DFT results

TiCoNi2 (Amm2) was studied in DFT-r2SCAN, where its energy of formation equals -0.34 eV/atom.
Within PET-OMat-S (machine-learned potential), RuCu$_{7}$ (#225) is found to have a lowest optical phonon at the zone centre (negative if imaginary) of 97.20 cm⁻¹.
Experimentally, AlN (P63mc) has a cohesive energy of 5.79 eV per atom (four-coordinate structure). w-AlN was studied in DFT-r2SCAN, where its cohesive energy equals 5.83 eV per atom.
Within DFT-r2SCAN, the (1 0 0) surface plane of BaAu (#62) (terminated by Ba over Au) is found to have a tensile surface stress averaged over directions of 0.8 N/m.